| formula | symmetry | system | theory | remark | result |
|---|---|---|---|---|---|
| TlClO₄ | Pnma | electron transport | HSE06+SOC | - | Seebeck coefficient S at T = 900 K and doping concentration 1e+18 cm⁻³ -713 μV/K; Seebeck coefficient S at T = 900 K and doping concentration 1e+19 cm⁻³ -515 μV/K; Seebeck coefficient S at T = 900 K and doping concentration 1e+20 cm⁻³ -319 μV/K; Seebeck coefficient S at T = 900 K and doping concentration 1e+21 cm⁻³ -136 μV/K |
| Ca₃Al₂O₆ | I4/mmm | positive charge carriers (holes) | r²SCAN+SOC | - | Seebeck coefficient S at T = 900 K and doping concentration 1e+18 cm⁻³ 670 μV/K; Seebeck coefficient S at T = 900 K and doping concentration 1e+19 cm⁻³ 472 μV/K; Seebeck coefficient S at T = 900 K and doping concentration 1e+20 cm⁻³ 277 μV/K; Seebeck coefficient S at T = 900 K and doping concentration 1e+21 cm⁻³ 114 μV/K |
| K₂AgAs | Cmcm | electron transport | HSE06+SOC | - | Seebeck coefficient S at T = 900 K and doping concentration 1e+18 cm⁻³ -578 μV/K; Seebeck coefficient S at T = 900 K and doping concentration 1e+19 cm⁻³ -382 μV/K; Seebeck coefficient S at T = 900 K and doping concentration 1e+20 cm⁻³ -202 μV/K; Seebeck coefficient S at T = 900 K and doping concentration 1e+21 cm⁻³ -90 μV/K |
| KMgP | P4/nmm | electron transport | HSE06+SOC | - | Seebeck coefficient S at T = 900 K and doping concentration 1e+18 cm⁻³ -458 μV/K; Seebeck coefficient S at T = 900 K and doping concentration 1e+19 cm⁻³ -267 μV/K; Seebeck coefficient S at T = 900 K and doping concentration 1e+20 cm⁻³ -127 μV/K |
| MgGeSe₂ | P3̄m1 | positive charge carriers (holes) | r²SCAN+SOC | The undoped crystal's own electrons and holes change the coefficient by 10 μV/K or more up to 10¹⁸ per cm³ at 900 K, and the second set's often at heavier doping and lower temperature too. Those values hang on the gap, and on giving electrons and holes the same relaxation time. r2SCAN usually makes a gap too narrow. HSE06 gives these bands a gap of 1.33 eV | Seebeck coefficient S at T = 900 K and doping concentration 1e+18 cm⁻³ 671 μV/K; Seebeck coefficient S at T = 900 K and doping concentration 1e+19 cm⁻³ 492 μV/K; Seebeck coefficient S at T = 900 K and doping concentration 1e+20 cm⁻³ 296 μV/K; Seebeck coefficient S at T = 900 K and doping concentration 1e+21 cm⁻³ 115 μV/K |
| HfGeO4 | I41/amd | electrons | HSE06+SOC | - | Seebeck coefficient S at T = 900 K and doping concentration 1e+18 cm⁻³ -543 μV/K; Seebeck coefficient S at T = 900 K and doping concentration 1e+19 cm⁻³ -346 μV/K; Seebeck coefficient S at T = 900 K and doping concentration 1e+20 cm⁻³ -164 μV/K |
| tetragonal Cu₂S | - | electron transport | r²SCAN+SOC | The undoped crystal's own electrons and holes change the coefficient by 10 μV/K or more up to 10¹⁸ per cm³ at 900 K, and the second set's often at heavier doping and lower temperature too. Those values hang on the gap, and on giving electrons and holes the same relaxation time. r2SCAN usually makes a gap too narrow | Seebeck coefficient S at T = 900 K and doping concentration 1e+18 cm⁻³ -445 μV/K; Seebeck coefficient S at T = 900 K and doping concentration 1e+19 cm⁻³ -319 μV/K; Seebeck coefficient S at T = 900 K and doping concentration 1e+20 cm⁻³ -172 μV/K; Seebeck coefficient S at T = 900 K and doping concentration 1e+21 cm⁻³ -110 μV/K |
| Sr₄HfTi₃O₁₂ | Cmmm | positive charge carriers (holes) | HSE06+SOC | - | Seebeck coefficient S at T = 900 K and doping concentration 1e+18 cm⁻³ 839 μV/K; Seebeck coefficient S at T = 900 K and doping concentration 1e+19 cm⁻³ 641 μV/K; Seebeck coefficient S at T = 900 K and doping concentration 1e+20 cm⁻³ 443 μV/K; Seebeck coefficient S at T = 900 K and doping concentration 1e+21 cm⁻³ 246 μV/K |
| Cu₂GeS₃ | Imm2 | electron transport | r²SCAN+SOC | The undoped crystal's own electrons and holes change the coefficient by 10 μV/K or more up to 10¹⁹ per cm³ at 300 K, up to 10²⁰ at 600 K and up to 10²⁰ at 900 K, and the second set's often at heavier doping and lower temperature too. Those values hang on the overlap, and on giving electrons and holes the same relaxation time. r2SCAN can close a real gap. HSE06 gives these bands a gap of 0.65 eV | Seebeck coefficient S at T = 900 K and doping concentration 1e+18 cm⁻³ -51 μV/K; Seebeck coefficient S at T = 900 K and doping concentration 1e+19 cm⁻³ -54 μV/K; Seebeck coefficient S at T = 900 K and doping concentration 1e+20 cm⁻³ -84 μV/K; Seebeck coefficient S at T = 900 K and doping concentration 1e+21 cm⁻³ -82 μV/K |
| NaCu₃Te₂ | R3̄m | positive charge carriers (holes) | HSE06+SOC | - | Seebeck coefficient S at T = 900 K and doping concentration 1e+18 cm⁻³ 468 μV/K; Seebeck coefficient S at T = 900 K and doping concentration 1e+19 cm⁻³ 383 μV/K; Seebeck coefficient S at T = 900 K and doping concentration 1e+20 cm⁻³ 206 μV/K; Seebeck coefficient S at T = 900 K and doping concentration 1e+21 cm⁻³ 122 μV/K |
| CuAlGeTe₄ | I4̄ | electron transport | r²SCAN+SOC | The undoped crystal's own electrons and holes change the coefficient by 10 μV/K or more up to 10¹⁸ per cm³ at 300 K, up to 10¹⁹ at 600 K and up to 10²⁰ at 900 K, and the second set's often at heavier doping and lower temperature too. Those values, of which some even have their sign reversed, hang on the gap, and on giving electrons and holes the same relaxation time. r2SCAN usually makes a gap too narrow. HSE06 gives these bands a gap of 0.56 eV | Seebeck coefficient S at T = 900 K and doping concentration 1e+18 cm⁻³ 13 μV/K; Seebeck coefficient S at T = 900 K and doping concentration 1e+19 cm⁻³ -49 μV/K; Seebeck coefficient S at T = 900 K and doping concentration 1e+20 cm⁻³ -168 μV/K; Seebeck coefficient S at T = 900 K and doping concentration 1e+21 cm⁻³ -94 μV/K |
| Cd₃O₂Cl₂ | P2₁/c | electron transport | HSE06+SOC | - | Seebeck coefficient S at T = 900 K and doping concentration 1e+18 cm⁻³ -462 μV/K; Seebeck coefficient S at T = 900 K and doping concentration 1e+19 cm⁻³ -268 μV/K; Seebeck coefficient S at T = 900 K and doping concentration 1e+20 cm⁻³ -104 μV/K |
| Hf2RuPdSb2 | I-42d | holes | HSE06+SOC | - | Seebeck coefficient S at T = 900 K and doping concentration 1e+18 cm⁻³ 674 μV/K; Seebeck coefficient S at T = 900 K and doping concentration 1e+19 cm⁻³ 508 μV/K; Seebeck coefficient S at T = 900 K and doping concentration 1e+20 cm⁻³ 314 μV/K; Seebeck coefficient S at T = 900 K and doping concentration 1e+21 cm⁻³ 146 μV/K |
| Bi2TeI | R-3m | electrons | r²SCAN+SOC | The undoped crystal's own electrons and holes change the coefficient by 10 μV/K or more up to 10²⁰ per cm³ at 300 K, up to 10²⁰ at 600 K and up to 10²⁰ at 900 K, and the second set's often at heavier doping and lower temperature too. Those values hang on the overlap, and on giving electrons and holes the same relaxation time. r2SCAN can close a real gap. HSE06 gives these bands no gap | Seebeck coefficient S at T = 900 K and doping concentration 1e+20 cm⁻³ -17 μV/K; Seebeck coefficient S at T = 900 K and doping concentration 1e+21 cm⁻³ -45 μV/K |
| Bi3O4F | R-3m | holes | HSE06+SOC | - | Seebeck coefficient S at T = 900 K and doping concentration 1e+18 cm⁻³ 835 μV/K; Seebeck coefficient S at T = 900 K and doping concentration 1e+19 cm⁻³ 637 μV/K; Seebeck coefficient S at T = 900 K and doping concentration 1e+20 cm⁻³ 438 μV/K; Seebeck coefficient S at T = 900 K and doping concentration 1e+21 cm⁻³ 241 μV/K |
| KCdCl₃ | Pnma | positive charge carriers (holes) | HSE06+SOC | - | Seebeck coefficient S at T = 900 K and doping concentration 1e+18 cm⁻³ 836 μV/K; Seebeck coefficient S at T = 900 K and doping concentration 1e+19 cm⁻³ 638 μV/K; Seebeck coefficient S at T = 900 K and doping concentration 1e+20 cm⁻³ 439 μV/K; Seebeck coefficient S at T = 900 K and doping concentration 1e+21 cm⁻³ 242 μV/K |
| CaCuAsO₄ | Imma | electron transport | HSE06+SOC | - | Seebeck coefficient S at T = 900 K and doping concentration 1e+18 cm⁻³ -589 μV/K; Seebeck coefficient S at T = 900 K and doping concentration 1e+19 cm⁻³ -392 μV/K; Seebeck coefficient S at T = 900 K and doping concentration 1e+20 cm⁻³ -202 μV/K; Seebeck coefficient S at T = 900 K and doping concentration 1e+21 cm⁻³ -67 μV/K |
| C₁₂H₆Li₂O₄ | P2₁/c | electron transport | HSE06+SOC | - | Seebeck coefficient S at T = 900 K and doping concentration 1e+18 cm⁻³ -767 μV/K; Seebeck coefficient S at T = 900 K and doping concentration 1e+19 cm⁻³ -569 μV/K; Seebeck coefficient S at T = 900 K and doping concentration 1e+20 cm⁻³ -370 μV/K; Seebeck coefficient S at T = 900 K and doping concentration 1e+21 cm⁻³ -168 μV/K |
| GaP | - | positive charge carriers (holes) | r²SCAN+SOC | - | Seebeck coefficient S at T = 900 K and doping concentration 1e+18 cm⁻³ 678 μV/K; Seebeck coefficient S at T = 900 K and doping concentration 1e+19 cm⁻³ 480 μV/K; Seebeck coefficient S at T = 900 K and doping concentration 1e+20 cm⁻³ 285 μV/K; Seebeck coefficient S at T = 900 K and doping concentration 1e+21 cm⁻³ 115 μV/K |
| Te4O9 | R-3 | holes | HSE06+SOC | - | Seebeck coefficient S at T = 900 K and doping concentration 1e+18 cm⁻³ 796 μV/K; Seebeck coefficient S at T = 900 K and doping concentration 1e+19 cm⁻³ 598 μV/K; Seebeck coefficient S at T = 900 K and doping concentration 1e+20 cm⁻³ 400 μV/K; Seebeck coefficient S at T = 900 K and doping concentration 1e+21 cm⁻³ 202 μV/K |
| Hg₃TeS₂ | Cc | positive charge carriers (holes) | r²SCAN+SOC | The undoped crystal's own electrons and holes change the coefficient by 10 μV/K or more up to 10¹⁹ per cm³ at 300 K, up to 10²⁰ at 600 K and up to 10²⁰ at 900 K, and the second set's often at heavier doping and lower temperature too. Those values, of which some even have their sign reversed, hang on the gap, and on giving electrons and holes the same relaxation time. r2SCAN usually makes a gap too narrow | Seebeck coefficient S at T = 900 K and doping concentration 1e+18 cm⁻³ -50 μV/K; Seebeck coefficient S at T = 900 K and doping concentration 1e+19 cm⁻³ -26 μV/K; Seebeck coefficient S at T = 900 K and doping concentration 1e+20 cm⁻³ 162 μV/K; Seebeck coefficient S at T = 900 K and doping concentration 1e+21 cm⁻³ 118 μV/K |
| InOF | Fddd | electron transport | HSE06+SOC | - | Seebeck coefficient S at T = 900 K and doping concentration 1e+18 cm⁻³ -472 μV/K; Seebeck coefficient S at T = 900 K and doping concentration 1e+19 cm⁻³ -278 μV/K; Seebeck coefficient S at T = 900 K and doping concentration 1e+20 cm⁻³ -110 μV/K |
| KBa₄Sb₃O | I4/mcm | electron transport | r²SCAN+SOC | The undoped crystal's own electrons and holes change the coefficient by 10 μV/K or more up to 10¹⁸ per cm³ at 900 K, and the second set's often at heavier doping and lower temperature too. Those values hang on the gap, and on giving electrons and holes the same relaxation time. r2SCAN usually makes a gap too narrow. HSE06 gives these bands a gap of 1.59 eV | Seebeck coefficient S at T = 900 K and doping concentration 1e+18 cm⁻³ -717 μV/K; Seebeck coefficient S at T = 900 K and doping concentration 1e+19 cm⁻³ -556 μV/K; Seebeck coefficient S at T = 900 K and doping concentration 1e+20 cm⁻³ -358 μV/K; Seebeck coefficient S at T = 900 K and doping concentration 1e+21 cm⁻³ -150 μV/K |
| KInP₂S₇ | C2 | electron transport | r²SCAN+SOC | - | Seebeck coefficient S at T = 900 K and doping concentration 1e+18 cm⁻³ -732 μV/K; Seebeck coefficient S at T = 900 K and doping concentration 1e+19 cm⁻³ -534 μV/K; Seebeck coefficient S at T = 900 K and doping concentration 1e+20 cm⁻³ -335 μV/K; Seebeck coefficient S at T = 900 K and doping concentration 1e+21 cm⁻³ -133 μV/K |